Computed values

Compound	Space group	Method	Result
BiSeI	C2/m	rev-vdW-DF2	harmonic average of the effective mass of holes over crystal directions 0.693 m_e; GH 8.85 GPa; E_Hill 23.26 GPa; Poisson's ratio νH in the Hill approximation 0.314
intermetallic Sc₆RhAl₂	P6̄2m, no. 189	r2SCAN	net magnetization 0.15 T; DOS spin polarization at EF 37 %